Simulation summary

## tetragonal Hg2Mg2CsAs3 (P-4m2)
r2SCAN+rVV10 results
E above hull: 58 meV/atom
cohesive energy: 2.35 eV per atom
mass per unit volume: 6.27 g/cm³
ΔHf (incl. SOC): -0.482 eV per atom

## monoclinic NpCa2Cs3Se6 (C2/m)
r2SCAN+rVV10 results
E above hull: 37 meV/atom
cohesive energy: 4.07 eV per atom
mass per unit volume: 5.05 g/cm³